First-principles data

Task: estimate the BEEF-vdW result for BaLa3 (P4/mmm).
Answer: cell volume 167.4 Å³ and number of atoms in the cell 4

Q: What does r2SCAN+SOC give for Ca2P (I41/amd, no. 141)?
A: The conventional cell volume is 406.8 Å³ and the number of formula units Z is 4.

Task: estimate the DFT-r2SCAN result for Y2NbBe4S (P-6m2, no. 187).
Answer: unit-cell volume 127.7 Å³ and number of formula units Z 1

Q: What does DFT-r2SCAN give for NaPd5 (P6/mmm)?
A: The unit cell volume (Z = 1) is 105.7 Å³ and the volume per atom is 17.61 Å³.